Simulation summary

Calculations on CB electrons in hashemite (barium chromate) with HSE06 with spin–orbit coupling (remark: The electrons are so heavy that they may hop rather than move in bands, which the calculation assumes) yield a thermoelectric power (TEP) at 900 K with doping of 1e+18 per cubic centimetre of -877 uV/K, a thermoelectric power (TEP) at 900 K with doping of 1e+19 per cubic centimetre of -679 uV/K, a thermoelectric power (TEP) at 900 K with doping of 1e+20 per cubic centimetre of -480 uV/K and a thermoelectric power (TEP) at 900 K with doping of 1e+21 per cubic centimetre of -281 uV/K.